DFT results

Formula	Space group	System	Method	Calculated E$_{gap}$ [eV]	experiment
InGa25N4	R-3m	-	HSE06	0.00	-
Au$_{2}$ZnSiTe$_{4}$	No. 82	-	r2SCAN	0.19	-
Ag2SbInSe4	Ama2	-	HSE06	0.55	-
GaFeBi$_{2}$O$_{6}$	No. 146	-	r²SCANh	3.08	-
Ca3Cr2Ti3O12	Ia-3d	-	HSE06	4.52	-
AlAgSe$_{2}$	No. 156	+1.5% strain along the [1$\bar{1}$00] axis, no transverse cell relaxation	revTPSS	1.05	unstrained AlAgSe2 (chalcopyrite, I-42d): band gap 2.55 eV
Cs2SCl4Br2	I4/mmm	-	HSE03	2.56	-
Pd2NiSn	P4/mmm	-	TM	0.00	-
botallackite (Cu$_{2}$O$_{3}$H$_{3}$Cl)	-	-	HSE06	3.54	-
MnSrGe	No. 129	-	HISS	0.00	-
SnNb2O6	C2/c	-	r²SCAN0	3.43	optical gap 2.3 eV (powder, diffuse reflectance)
C$_{20}$H$_{12}$MnN$_{2}$O$_{4}$	No. 15	-	HSE06	2.58	-